Simulation summary

Crystal  Symmetry  Theory  Electric field gradient V_zz at I [×10²¹ V/m²]  Asymmetry parameter η of the I EFG tensor  Magnitude of the I quadrupole coupling constant [MHz]  I NQR frequency ν_NQR (highest line) [MHz]
MgZnNI  Pnma, orthorhombic  r2SCAN  -12.4  0.07  207  62.0